Simulation summary

r²SCAN+rVV10 run on amorphous Si-H-O (18 at.% H and 9 at.% O, balance Si, ρ = 2.232 g/cm³) (remark: a learned potential made the glass) finished: Young's modulus = 94.0 GPa, mean coordination = 3.78, mean bond length = 2.257 Å, formation energy = -0.164 eV/atom, pressure = 2.1 GPa
r²SCAN+rVV10 run on amorphous B-N-C (26 at.% N and 8 at.% C, balance B, ρ = 3.087 g/cm³) (remark: a learned potential made the glass) finished: Young's modulus = 591.300 GPa, mean coordination = 4.617, mean bond length = 1.643 Å, formation energy = -0.271 eV/atom, pressure = 17.858 GPa
r²SCAN+U run on SmBiAl2Mo2O12 [Pc] finished: Young's modulus = 235 GPa